DFT results

crystal	symmetry	system	functional	result
SrCu3S3	P63/m	-	r²SCAN	volume-normalised absorption cross-section of a small spherical particle in water over 400–700 nm 3.0 μm²/μm³; volume-normalised absorption cross-section of a small spherical particle in water over 700–1350 nm 18 μm²/μm³
monoclinic La₃PdZn	C2/m	-	r²SCAN	volume-normalised absorption cross-section of a small spherical particle in water over 400–700 nm 19 μm²/μm³; volume-normalised absorption cross-section of a small spherical particle in water over 700–1350 nm 4.1 μm²/μm³
cubic cobalt antimony sulfide	P2₁3	(100) facet, terminated by SbS over Co, from the bulk band edges	r²SCAN	surface ionization energy 5.21 eV
orthorhombic FrEuBr₃	Cmcm	-	r²SCAN+rVV10	net magnetization 0.43 T
rhombohedral MgPtAl₂O₆	R3	-	TASK	calculated TASK lowest direct band gap minus fundamental band gap 0.06 eV
trigonal RbNiAsBr₆	P312	-	r²SCAN+U+rVV10 shifted to the HSE06 gap	ordinary refractive index at 589 nm 2.20; refractive index n_c at 589 nm 2.10
tetragonal Rb₂TiCl₅F	I4mm	-	r²SCAN+rVV10	DOS effective mass m_d* of the conduction band 4.3 m_e; conduction band effective density of states N_c at room temperature 2.2e+20 per cm³; energy of the next conduction band above the lowest one 0.28 eV; m_h* 2.0 m_e; DOS effective mass m*_DOS (holes) 4.6 m_e; hole effective density of states (Nv) at room temperature 2.5e+20 per cm³
tetragonal Sc₂ZrSnN	P4/mmm	-	r²SCAN	volume-normalised absorption cross-section of a small spherical particle in water over 400–700 nm 17 μm²/μm³; volume-normalised absorption cross-section of a small spherical particle in water over 700–1350 nm 6.0 μm²/μm³
MnHg3Se4	P-43m	spins ferromagnetic	GGA-PBEsol	volume per atom 27.6 Å³ per atom
RbAcTiS4	P21/m	-	r²SCAN+rVV10	calculated band gap 2.56 eV
orthorhombic Pt₂PdAl	Fmmm	(010) facet, terminated by half a layer of Pt over Pt	r²SCAN	displacement of surface platinum atoms away from the middle of the slab -0.29 Å
hexagonal BaZrSe3	P63/mmc	-	r²SCANh	volume per atom 29.0 Å³ per atom